Calculated properties

Q: What does MACE-MPA-0 (machine-learned potential) give for Fe₄As₃PSe₄ (No. 1)?
A: The conventional cell volume is 185.1 Å³, the number of atoms in the cell is 12 and the volume per atom is 15.42 Å³.

Task: estimate the DFT (r2SCAN) result for CsH₂AsO₄ (No. 4).
Answer: conventional cell volume (16 atoms) 251.4 Å³

Task: estimate the PET-OMat-S (machine-learned potential) result for MnNiO₂ (No. 123) (remark: not the ground state).
Answer: conventional cell volume 41.87 Å³ and number of atoms in the cell 4

Q: What does TM give for NiCuTe (No. 216)?
A: The conventional cell volume is 191.2 Å³, the number of atoms in the cell is 12 and the volume per atom is 15.93 Å³.

Task: estimate the DFT (r2SCAN) result for cubic GeTe.
Answer: conventional cell volume 213.3 Å³ and number of atoms in the cell 8

Task: estimate the HISS result for Sc₄AgNi₂Zn (No. 166).
Answer: conventional cell volume (hexagonal axes, Z = 3) 421.9 Å³

Task: estimate the r2SCAN+rVV10 result for Cu₂Zn₂Ge₃I₁₂ (No. 2).
Answer: conventional cell volume 1291 Å³ and number of formula units Z 2

Q: What does r2SCAN+rVV10 give for InAlNbSe₅ (No. 1)?
A: The conventional cell volume is 802.2 Å³, the number of atoms in the cell is 32 and the volume per atom is 25.07 Å³.

Task: estimate the PET-OMAD-S (machine-learned potential) result for Al2ZrTi (P4mm).
Answer: conventional cell volume 70.57 Å³ and number of formula units Z 1

Q: What does DFT-LDA give for Sn2Ge2Se2TeS (Pm)?
A: The conventional cell volume is 192.7 Å³ and the number of formula units Z is 1.

Task: estimate the DFT (PBEsol) result for Sc₂CuZn₃ (No. 166).
Answer: conventional cell volume (hexagonal axes, Z = 3) 283.2 Å³

Q: What does PET-OMat-S (machine-learned potential) give for Nb₄Co₅Ni₃ (No. 6)?
A: The conventional cell volume is 153.9 Å³ and the number of formula units Z is 1.

Task: estimate the DFT (r2SCAN) result for TaAsO (No. 14).
Answer: conventional cell volume 186.1 Å³, number of formula units Z 4 and volume per atom 15.51 Å³

Task: estimate the DFT (PBE) result for ScAgSe2 (R3m).
Answer: conventional cell volume (hexagonal axes) 291.6 Å³, number of atoms in the cell 12 and volume per atom 24.30 Å³

Task: estimate the r2SCAN+U result for MnGa₂O₄ (No. 227).
Answer: conventional cell volume 604.2 Å³ and number of formula units Z 8

Task: estimate the DFT (r2SCAN) result for Sr₂Pd₆Ge (No. 12).
Answer: conventional cell volume (Z = 2) 343.4 Å³

Task: estimate the DFT (PBEsol) result for KEuSiS₄ (No. 4).
Answer: conventional cell volume 345.2 Å³, number of atoms in the cell 14 and volume per atom 24.66 Å³

Task: estimate the DFT (r2SCAN) result for ScMgNi₅ (No. 166).
Answer: conventional cell volume (hexagonal axes) 1619 Å³ and number of atoms in the cell 126

Q: What does LAK give for AlB2-type HfB2 (P6/mmm)?
A: The conventional cell volume is 30.18 Å³ and the number of formula units Z is 1.

Task: estimate the DFT (r2SCAN) result for Na₂PdS₂ (No. 71).
Answer: conventional cell volume (Z = 2) 197.0 Å³

Task: estimate the DFT (PBEsol) result for Pd3Cu3Sn2 (Pmmm).
Answer: conventional cell volume 118.1 Å³ and number of atoms in the cell 8

Q: What does MACE-MPA-0 (machine-learned potential) give for SrHfCo2Ga10 (Pmmm)?
A: The conventional cell volume (14 atoms) is 242.2 Å³ and the volume per atom is 17.30 Å³.

Task: estimate the PET-OMat-S (machine-learned potential) result for MgMn₂Se₂Te (No. 44) (remark: not the ground state).
Answer: conventional cell volume (Z = 2) 340.0 Å³ and volume per atom 28.33 Å³

Task: estimate the MS0 result for Fr₂BaCl₄ (No. 139).
Answer: conventional cell volume (Z = 2) 634.8 Å³